Calculated properties

Calculations on Na2Ca3Al2F14 in I213 with r²SCAN yield a highest polar LO phonon frequency of 685 cm-1.
Calculations on a substitutional N impurity at the O site in Na<sub>3</sub>OCl in Pm-3m with r2SCAN with HSE06 band edges yield a transition level ε(+/0) measured from the VBM of 1.18 eV, a transition level ε(+/0) measured down from the CBM of 2.40 eV, a transition level ε(0/-) measured from the VBM of 2.96 eV and a transition level ε(0/-) measured down from the CBM of 0.62 eV.
With r²SCAN, we obtain for La2CoRu in P21/m an average Bader charge of La of 1.17 e, an average Bader charge of Co of -0.83 e and an average Bader charge of Ru of -1.50 e.
With r²SCAN, we obtain for La<sub>2</sub>PN in P2/c a ratio of bulk modulus to shear modulus of 1.53, a longitudinal sound velocity of 4.35 km s⁻¹, a transverse speed of sound of 2.57 km s⁻¹, a mean sound velocity v<sub>m</sub> of 2.85 km s⁻¹, a Debye temperature θ<sub>D</sub> of 292 K and a minimum lattice thermal conductivity κ<sub>min</sub> of 0.62 W/m·K.
With r²SCAN, we obtain for Mg2Bi in I4/mmm an average Bader charge of Mg of 1.27 e and an average Bader charge of Bi of -2.54 e.
With HSE06 with spin–orbit coupling, we obtain for CB electrons in IrF<sub>3</sub> (iridium trifluoride) in R-3c a 300 K Seebeck coefficient when doped to 1e+18 carriers per cubic centimeter of -760 uV/K, a 300 K Seebeck coefficient when doped to 1e+19 carriers per cubic centimeter of -562 uV/K, a 300 K Seebeck coefficient when doped to 1e+20 carriers per cubic centimeter of -365 uV/K and a 300 K Seebeck coefficient when doped to 1e+21 carriers per cubic centimeter of -180 uV/K.
With r²SCAN, we obtain for RhPtCa<sub>2</sub>O<sub>6</sub> in C2/m (absolute temperature 300 K) a lattice thermal conductivity along the a axis within a single 100 nm grain of 5.7 W/m·K, an intragrain lattice thermal conductivity along b for a grain size of 100 nm of 24 W/m·K and a single-grain lattice thermal conductivity κ<sub>l</sub> (c axis, 100 nm grain) of 8.6 W/m·K.
With r²SCAN, we obtain for Ca3Pd4Si4 in Immm (remark: metallic, and in good metals electrons carry most of the heat) a ratio of bulk modulus to shear modulus of 2.43, a longitudinal sound velocity of 5.35 km s⁻¹, a transverse speed of sound of 2.76 km s⁻¹, a mean sound velocity v<sub>m</sub> of 3.09 km s⁻¹, a Debye temperature θ<sub>D</sub> of 343 K and a minimum lattice thermal conductivity κ<sub>min</sub> of 0.84 W/m·K.